Computed values

With r2SCAN+U, we obtain for orthorhombic Li<sub>2</sub>Mn<sub>3</sub>SnO<sub>8</sub> (Cmc2<sub>1</sub>, no. 36) a paramagnetic Curie–Weiss temperature of -24 K.

Calculations on monoclinic RbNiRhS<sub>3</sub> (P2<sub>1</sub>/m, no. 11) with r2SCAN (remark: With all its spins parallel, the crystal lies 48 meV per spin above this order in r2SCAN, which is far less than in the model. So its spins don't follow the model, and none of these values can be relied on) yield a paramagnetic Curie–Weiss temperature of -918 K.

With r2SCAN, we obtain for tetragonal FeRhGa<sub>2</sub> (P4/mmm, no. 123) (remark: With all its spins parallel, the crystal lies 61 meV per spin above this order in r2SCAN, which is far less than in the model. So its spins don't follow the model, and none of these values can be relied on) a paramagnetic Curie–Weiss temperature of -898 K, a magnon energy bandwidth of 259 meV, a maximum spin wave speed c<sub>max</sub> of 130 km s⁻¹ and a smallest spin wave velocity of 49 km s⁻¹.

Calculations on rhombohedral Mg<sub>2</sub>Sc<sub>3</sub>CrS<sub>8</sub> (R-3m, no. 166) with r2SCAN yield a paramagnetic Curie–Weiss temperature of -26 K.

Calculations on tetragonal HfZrTiIn (P4/nmm, no. 129) with r2SCAN (remark: With all its spins parallel, the crystal lies 5.0 meV per spin above this order in r2SCAN, which is far less than in the model. So its spins don't follow the model, and none of these values can be relied on) yield a paramagnetic Curie–Weiss temperature of -77 K.

Calculations on NaCoS2O8 (C2/m, #12) with r2SCAN+U yield a paramagnetic Curie–Weiss temperature of -85 K.

With r2SCAN+U+rVV10, we obtain for triclinic C<sub>4</sub>H<sub>20</sub>Cl<sub>4</sub>CoN<sub>2</sub>O<sub>4</sub> (P-1, no. 2) a paramagnetic Curie–Weiss temperature of -2.8 K.

With r2SCAN, we obtain for Ac2OsO6 (P21/c) a paramagnetic Curie–Weiss temperature of -17 K.